When RuZrSi (space group P-62m) (+1.5% uniaxial strain along [11-20]) is calculated with PBEsol+DMFT, the electronic heat capacity coefficient γ is 3.636 mJ/(mol K²).
When PuPb2 (space group I41/amd) is calculated with DFT (r2SCAN), the energy above hull is 19 meV/atom, the cohesive energy is 3.33 eV/atom, the states at Fermi level is 1.01 per eV per atom, the unenhanced Sommerfeld coefficient is 7.11 mJ/(mol K²), the density is 12.6 g/cm³ and the formation energy with spin-orbit coupling is -0.376 eV/atom.